Simulation summary

Within DFT-HSE06, Al4P4SZn in R3m is found to have a unit-cell volume (hexagonal axes, Z = 6) of 1227 Å³.
Within DFT-r2SCAN, AsKMgO4 in C2 is found to have a unit-cell volume of 246.0 Å³ and a number of formula units Z of 2.
Within DFT-PBEsol, Ag3Al2Cu2Pt in Fmmm is found to have a unit cell volume of 463.6 Å³ and a number of atoms in the cell of 32.
Cd2CuGaS4 in Cm was studied in DFT-r2SCAN, where its cell volume equals 362.1 Å³ and its number of atoms in the cell equals 16.
Within RPBE, Be2C in Fm-3m is found to have a unit cell volume of 82.80 Å³ and a number of atoms in the cell of 12.
CaLaNiRh in Amm2 was studied in DFT-PBEsol, where its unit cell volume equals 174.0 Å³ and its number of atoms in the cell equals 8.
Within DFT-PBE, cubic CeO2 is found to have a unit-cell volume (Z = 4) of 163.1 Å³.
Within DFT-PBEsol, Nb6PbSn in Pm-3 is found to have a cell volume V of 147.2 Å³ and a number of formula units Z of 1.
Within DFT-r2SCAN, Ca3Cu6Sn5 in Immm is found to have a unit cell volume (28 atoms) of 555.8 Å³.
B8CaH4O15 in P21 was studied in DFT-r2SCAN, where its unit-cell volume (Z = 2) equals 575.7 Å³ and its volume per atom equals 10.28 Å³.
Within PET-OMat-S (machine-learned potential), SiGe2C5 in I-42m is found to have a unit cell volume of 159.0 Å³, a number of formula units Z of 2 and a volume per atom of 9.938 Å³.
GaN8ScY6 in C2/m was studied in PET-OMat-S+D3(BJ) (machine-learned potential), where its conventional cell volume equals 429.5 Å³, its number of formula units Z equals 2 and its volume per atom equals 13.42 Å³.
Within DFT-PBEsol, Ge6MoTi2 in C222 is found to have a unit cell volume of 273.6 Å³ and a number of formula units Z of 2.
Nb3O8Ta in Pmmm was studied in DFT-PBEsol, where its unit-cell volume equals 139.9 Å³ and its number of formula units Z equals 1.
Within WC, HgO3Sr2 in R-3m is found to have a volume of the unit cell (hexagonal axes, Z = 3) of 334.8 Å³.
H2KO3PS in Cm was studied in DFT-PBEsol, where its conventional cell volume (Z = 2) equals 226.2 Å³ and its volume per atom equals 14.14 Å³.
Within DFT-r2SCAN, TeY2Zn in Cmcm is found to have a cell volume (Z = 4) of 426.1 Å³ and a volume per atom of 26.63 Å³.
Within PBE+D3(BJ), Mo2S3Se in P3m1 is found to have a unit cell volume of 107.0 Å³ and a number of formula units Z of 1.
beta-GaInO3 was studied in DFT-PBEsol, where its volume of the conventional unit cell equals 247.7 Å³ and its number of formula units Z equals 4.
O8Re2Tl in P-1 was studied in r²SCAN+rVV10, where its unit cell volume equals 366.1 Å³ and its number of formula units Z equals 2.
Within DFT-HSE06, Cd2CuGaSe4 in I-42m is found to have a unit cell volume (16 atoms) of 407.4 Å³.
Al2B2C2MgSc in P3m1 was studied in DFT-r2SCAN, where its unit cell volume (8 atoms) equals 88.00 Å³.
Within MACE-MPA-0+D3(BJ) (machine-learned potential), MgSeO4 in I-4 is found to have a unit-cell volume (12 atoms) of 216.3 Å³ and a volume per atom of 18.03 Å³.
Within DFT-PBEsol, Al12Ta3W in Immm is found to have a cell volume V (Z = 2) of 492.9 Å³.
Within DFT-HSE06, Ru2Ni4CoCu in C222 is found to have a cell volume V of 179.9 Å³, a number of formula units Z of 2 and a volume per atom of 11.24 Å³.
Br5InK2 in C2 was studied in DFT-r2SCAN, where its cell volume V equals 644.8 Å³ and its number of atoms in the cell equals 16.
Within DFT-PBE, Cr2N5Nb3 in C2/m is found to have a conventional cell volume (20 atoms) of 202.1 Å³.
Ce2Cs2Se6Sn in C2/m was studied in r²SCAN+rVV10, where its unit cell volume equals 790.5 Å³ and its number of atoms in the cell equals 22.
Within r²SCAN+rVV10, F6SbTl in R-3 is found to have a cell volume V (hexagonal axes) of 368.4 Å³ and a number of formula units Z of 3.
Within CHGNet 0.3.0 (machine-learned potential), Fe3CoMn2 in C2/m is found to have a cell volume of 126.2 Å³ and a number of atoms in the cell of 12.
PSe6Sr2Y in P-1 was studied in DFT-r2SCAN, where its cell volume (Z = 4) equals 1209 Å³ and its volume per atom equals 30.22 Å³.
Within AM05, Ga3N4Y in R3m is found to have a unit cell volume (hexagonal axes, 24 atoms) of 308.1 Å³.